Simulation summary

1. YMoB4 (Pbam): r2SCAN+rVV10 volume of the unit cell 253.0 Å³, number of formula units Z 4
2. IrRh3 (#123): PET-OMat-S (machine-learned potential) volume of the unit cell 56.62 Å³, number of atoms in the cell 4
3. YLuTa2O8 (#5): DFT (r2SCAN) volume of the unit cell 289.1 Å³, number of formula units Z 2
4. Ca3Cu4Sn4 (#71): DFT (r2SCAN) volume of the unit cell 471.0 Å³, number of formula units Z 2, volume per atom 21.41 Å³